- TaAu [Cmme]: mBEEF unit-cell volume 135.9 Å³, number of formula units Z 4
- hexagonal Fe3Sn: AM05 unit-cell volume 105.2 Å³, number of formula units Z 2, volume per atom 13.15 Å³
- elemental silicon (Si) [Ia-3]: DFT (PBE) unit cell volume (16 atoms) 295.1 Å³, volume per atom 18.44 Å³
- Sn4S3Te [R-3m]: DFT (PBEsol) unit cell volume (hexagonal axes, 24 atoms) 608.5 Å³
- germanium disulphide (GeS2) [P3121]: CHGNet 0.3.0 (machine-learned potential) volume of the conventional unit cell 209.5 Å³, number of atoms in the cell 9, volume per atom 23.28 Å³
- hydrogen iodide (HI) [P42/n]: r2SCAN+rVV10 unit cell volume (16 atoms) 452.5 Å³
- Tl2AsBi [I-42d]: PET-OMat-S (machine-learned potential) unit cell volume 596.5 Å³, number of formula units Z 4
- ordered Cd0.75Zn0.25Te [Pmm2]: Stillinger-Weber (force field) conventional cell volume 259.9 Å³, number of atoms in the cell 8, volume per atom 32.49 Å³